First-principles data

Crystal  Symmetry  Method  Calculated excess of the optical onset over the energy gap [eV]  Photon energy hν at the 10 per micron onset of direct absorption [eV]  Optical absorption coefficient for vertical transitions at a wavelength of 589 nm [per μm]  Maximum theoretical PV efficiency for a 0.5-micrometer-thick absorber (direct absorption only) [%]
RhCuNa2Cl6  R3  r2SCAN shifted to the HSE06 gap  0.31  2.27  0.00  14.8
OsICl6  C2/m  r2SCAN+rVV10 shifted to the HSE06 gap  0.24  1.91  21  24.5
PaCs2TeI5  I4mm  r2SCAN+rVV10 shifted to the HSE06 gap  0.27  2.70  0.010  14.5
ThLi2Cs2Te4  C2/m  r2SCAN+rVV10 shifted to the HSE06 gap  0.30  3.10  0.11  14.8
UKI2Br8  P-1  r2SCAN+rVV10 shifted to the HSE06 gap  0.04  3.03  3.0  20.7
AlMg2AgTe4  I-42m  r2SCAN+rVV10 shifted to the HSE06 gap  0.11  3.40  0.00  7.4
Ga2CdPo4  I-4  r2SCAN+rVV10 shifted to the HSE06 gap  0.08  1.92  30  22.3
PuPaZn2O8  Cmmm  r2SCAN shifted to the HSE06 gap  0.21  2.99  0.00  14.2